Computed values

[r2SCAN+D4] As2Se3 in C2/m: unit cell volume (20 atoms) = 486.6 Å³
[GFN1-xTB (tight binding)] In5P2As3 in R3m: unit cell volume (hexagonal axes) = 822.4 Å³, number of formula units Z = 3
[LDA] Zn2SiGeP4 in I-4: unit cell volume = 299.7 Å³, number of atoms in the cell = 16
[r2SCAN] EuWO4 in I41/a: unit cell volume = 339.6 Å³, number of formula units Z = 4, volume per atom = 14.15 Å³
[r2SCAN+D3(BJ)] TiS3 in P21/m: unit cell volume (8 atoms) = 147.0 Å³, volume per atom = 18.38 Å³
[WC] BaSrSeTe in R3m: unit cell volume (hexagonal axes) = 427.5 Å³, number of formula units Z = 3
[AM05] YScSbAsO8 in I-4m2: unit cell volume = 317.3 Å³, number of atoms in the cell = 24
[rMS-RPBEl] PtAuAs2 in P-3m1: unit cell volume (Z = 1) = 76.15 Å³, volume per atom = 19.04 Å³